First-principles data

[TASK] Cu1 Ga1 O6 Si2 in R3, under 10 GPa pressure: electron effective mass = 0.43 m_0
[r2SCAN+U] CuMn2Fe3(PO4)6 in P1: electron effective mass = 3.40 m_0
[HSE06] O5 Rb4 W1 in I4, constrained to the Cs4WO5 lattice: electron effective mass = 0.61 m_0
[LAK] O1 Se1 Zn2 in P-4m2: electron effective mass = 0.15 m_0